DFT results

Q: What does r²SCAN give for orthorhombic WO2 (space group Pnma)?
A: The magnetic moment is 0.00 μB per formula unit.

Task: estimate the r²SCAN+rVV10 result for LuP3O9 (space group Cc).
Answer: magnetic moment 0.00 μB per formula unit

Task: estimate the r²SCAN+rVV10 result for orthorhombic AgScUSe4 (space group Imma).
Answer: magnetic moment 0.00 μB per formula unit

Task: estimate the HSE result for cubic CrAl (space group Pm-3m) (remark: not the ground state).
Answer: magnetic moment 2.99 μB per formula unit

Task: estimate the HSE result for monoclinic Mg2ZnV2O8 (space group P21).
Answer: magnetic moment 0.00 μB per formula unit

Task: estimate the vdW-DF result for triclinic TiVMo2S8 (space group P-1) (remark: another spin order may be lower).
Answer: magnetic moment 1.16 μB per formula unit

Q: What does GAM give for Li3CrH6 (space group C2/m) (remark: another spin order may be lower)?
A: The magnetic moment is 3.0 μB per formula unit.

Q: What does r²SCAN+rVV10 give for tetragonal FrCdAs (space group P4/nmm)?
A: The magnetic moment is 0.00 μB per formula unit.

Task: estimate the GGA-PBE result for trigonal PdNi (space group P-3m1) (remark: another spin order may be lower).
Answer: magnetic moment 1.01 μB per formula unit

Task: estimate the r²SCAN result for orthorhombic Pt2GaGe (space group Pmn21).
Answer: magnetic moment 0.00 μB per formula unit

Task: estimate the r²SCAN+U+rVV10 result for rhombohedral MgMnCl4 (space group R-3m).
Answer: magnetic moment 5.00 μB per formula unit

Task: estimate the PBE0 result for trigonal Sr3Mg8Sc(PO4)8 (space group P3) (remark: the magnetic order is undecided).
Answer: magnetic moment 1.00 μB per formula unit